Calculated properties

compound & space group & system & theory & remark & result \\
\hline
tetragonal Al$_{4}$Co$_{5}$Tc & P4/mmm & - & r²SCAN & the magnetic order is undecided & largest atomic magnetic moment 1.52 μB; saturation magnetisation μ_0M_s 0.42 T; unsigned degree of spin polarisation at E$_{F}$ 19 %; energy by which FM order is favored over the best competing order 0.0 meV per magnetic atom \\
orthorhombic PdPtTi$_{2}$ & Cmmm & - & r²SCAN & - & E$_{f}$ -0.78 eV per atom \\
trigonal Ag$_{2}$BaTe$_{2}$ & P$\bar{3}$m1 & - & HSE & - & mass density 6.396 g/cm^3; mean nearest-neighbour (NN) spacing 3.006 Å; unit cell dimension a 4.802 Å; unit-cell edge length c 7.906 Å; mean Ba-site bond distance (CN = 6) 3.463 Å \\
triclinic LiPRb$_{2}$S$_{4}$ & P$\bar{1}$ & - & HSE & - & theoretical E$_{gap}$ 4.07 eV \\
C12H15ClN2O2S & P-1 & - & r2SCAN+rVV10 & - & average Bader volume of C 8.9 Å^3; average Bader volume of H 5.7 Å^3; average Bader volume of O 17.1 Å^3; average Bader volume of N 14.1 Å^3; average Bader volume of S 24.5 Å^3; average Bader volume of Cl 29.4 Å^3 \\
tetragonal AsCe$_{5}$S$_{4}$ & I4/mmm & - & HSE & - & theoretical E$_{gap}$ 0.00 eV \\
triclinic C$_{6}$H$_{34}$B$_{20}$N$_{2}$O$_{2}$ & P$\bar{1}$ & - & r2SCAN+rVV10 shifted to the HSE06 gap & - & refractive index at 589 nm in a direction 52° from the b axis 1.73; n (λ = 589 nm, E at 37° to a) 1.80; refractive index at 42° from [001] at a wavelength of 589 nm 1.95 \\
monoclinic O$_{6}$Si$_{2}$Ti & C2/c & free carriers (electrons) & r2SCAN+SOC & The electrons are so heavy that they may hop rather than move in bands, which the calculation assumes & maximum S²σ/τ at 300 K 7.7 ×10¹⁰ W/(m K² s); maximum S²σ/τ at 600 K 7.2 ×10¹⁰ W/(m K² s); maximum S²σ/τ at 900 K 6.6 ×10¹⁰ W/(m K² s) \\
trechmannite (AgAsS$_{2}$) & - & holes & r2SCAN+SOC & - & maximum S²σ/τ at 300 K 25 ×10¹⁰ W/(m K² s); maximum S²σ/τ at 600 K 35 ×10¹⁰ W/(m K² s); maximum S²σ/τ at 900 K 39 ×10¹⁰ W/(m K² s) \\
monoclinic C$_{5}$HN$_{7}$ & P2$_{1}$/c & - & r2SCAN+rVV10 & - & principal component of the electric field gradient at the hydrogen site 2.71 ×10²¹ V/m²; asymmetry parameter η of the H EFG tensor 0.17; H NQCC (absolute value) 0.187 MHz; highest-frequency H NQR line 0.148 MHz \\
orthorhombic K$_{2}$Pd$_{3}$S$_{4}$ & Fddd & - & r²SCAN & - & electron–LO-phonon coupling constant α$_{e}$ 2.33; binding energy of the electron polaron 36 meV; polaron-renormalized electron effective mass 1.8 m_e; effective LO phonon energy ħω_LO 15 meV \\
orthorhombic BaNiPuSe$_{3}$ & Cmcm & - & r2SCAN+rVV10 & - & ρλ along the worst axis 585 ×10⁻¹⁶ Ω m²; transport spin polarization P$_{t}$ 100 % \\